According to DFT-LDA, CaNi₂Ge₂ [I4/mmm, no. 139] has a V/N of 15.6 Å^3/atom.